{"formula": "Sm₅Ge₃C", "sg": "P6₃/mcm, No. 193", "xc": "r2SCAN meta-GGA", "volume of the conventional unit cell [Å³]": 437.2, "number of formula units Z": 2}
{"formula": "Hg₂Cd₃ZnS₄Se₂", "sg": "P1, No. 1", "xc": "PET-OMat-S (machine-learned potential)", "volume of the conventional unit cell (Z = 1) [Å³]": 317.8}
{"formula": "strontium yttrium gold silicide SrYAu₂Si₂", "sg": "P-6m2, No. 187", "xc": "r2SCAN meta-GGA", "volume of the conventional unit cell (Z = 1) [Å³]": 135.7}
{"formula": "Cd₄BeSe₂Te₃", "sg": "Cm, No. 8", "xc": "HSE06 hybrid DFT", "volume of the conventional unit cell (Z = 2) [Å³]": 595.6}
{"formula": "barium gold indium antimonide Ba₂Au₄In₃Sb", "sg": "P-4m2, No. 115", "xc": "r2SCAN meta-GGA", "volume of the conventional unit cell [Å³]": 266.4, "number of formula units Z": 1, "volume per atom [Å³]": 26.64}
{"formula": "Ge₃C", "sg": "P-4m2, No. 115", "xc": "PET-OMAD-S (machine-learned potential)", "volume of the conventional unit cell (Z = 1) [Å³]": 67.18}
{"formula": "cobalt antimonide Co₃Sb", "sg": "Pm-3m, No. 221", "xc": "WC", "volume of the conventional unit cell [Å³]": 48.61, "number of formula units Z": 1}
{"formula": "NiAgIn", "sg": "F-43m", "xc": "optB88-vdW", "volume of the conventional unit cell (Z = 4) [Å³]": 223.2}
{"formula": "neptunium boride NpB₂", "sg": "P6/mmm, No. 191", "xc": "AM05", "volume of the conventional unit cell (3 atoms) [Å³]": 30.86}
{"formula": "TiHf2NbSi4", "sg": "Pmmm", "xc": "MACE-MPA-0 (machine-learned potential)", "volume of the conventional unit cell [Å³]": 131.9, "number of formula units Z": 1}
{"formula": "aluminum iron oxide AlFe₃O₆", "sg": "R3, No. 146", "xc": "SevenNet-0 (machine-learned potential)", "volume of the conventional unit cell (hexagonal axes) [Å³]": 304.1, "number of formula units Z": 3}
{"formula": "Ba2SrY3Ag3Ga3", "sg": "Imm2", "xc": "HSE12", "volume of the conventional unit cell [Å³]": 668.2, "number of formula units Z": 2}
{"formula": "Fe4Pt5", "sg": "I4/mmm", "xc": "r2SCAN+rVV10", "volume of the conventional unit cell [Å³]": 252.8, "number of formula units Z": 2}
{"formula": "nickel aluminum chromium oxide NiAlCrO₄", "sg": "Imma, No. 74", "xc": "r2SCAN+U", "volume of the conventional unit cell [Å³]": 272.4, "number of atoms in the cell": 28}
{"formula": "B₂NP", "sg": "Pmma, No. 51", "xc": "PET-MAD-S 1.6+D3(BJ) (machine-learned potential)", "volume of the conventional unit cell (Z = 2) [Å³]": 95.76, "volume per atom [Å³]": 11.97}
{"formula": "LiPt₄PBi₂", "sg": "P4/mmm, No. 123", "xc": "GGA-PBEsol", "volume of the conventional unit cell (8 atoms) [Å³]": 189.8, "volume per atom [Å³]": 23.72}
{"formula": "CaYRu2Si2", "sg": "P4mm", "xc": "HSE06 hybrid DFT", "volume of the conventional unit cell (Z = 1) [Å³]": 116.6}
{"formula": "NaICl2", "sg": "R-3m", "xc": "PBEsol+D3(BJ)", "volume of the conventional unit cell (hexagonal axes, Z = 3) [Å³]": 325.2, "volume per atom [Å³]": 27.10}
{"formula": "trogtalite (CoSe₂)", "xc": "r2SCAN meta-GGA", "volume of the conventional unit cell [Å³]": 203.9, "number of atoms in the cell": 12, "volume per atom [Å³]": 16.99}
{"formula": "Nb₂TaTiC₂N₂", "sg": "R-3m, No. 166", "xc": "r2SCAN meta-GGA", "volume of the conventional unit cell (hexagonal axes) [Å³]": 261.1, "number of atoms in the cell": 24}
{"formula": "Mg3BeTe4", "sg": "P-43m", "xc": "BLYP", "volume of the conventional unit cell (8 atoms) [Å³]": 260.4}
{"formula": "iron palladium telluride FePd₂Te", "sg": "I4/mmm, No. 139", "xc": "r2SCAN meta-GGA", "volume of the conventional unit cell (8 atoms) [Å³]": 132.2, "volume per atom [Å³]": 16.53}
{"formula": "strontium hafnium titanium oxide Sr₂HfTiO₆", "sg": "I4/m, No. 87", "xc": "GGA-PBEsol", "volume of the conventional unit cell [Å³]": 252.2, "number of formula units Z": 2}
{"formula": "ordered Hf₀.₅Zr₀.₅", "sg": "P-6m2, No. 187", "xc": "DFT-LDA", "volume of the conventional unit cell [Å³]": 42.59, "number of atoms in the cell": 2, "volume per atom [Å³]": 21.29}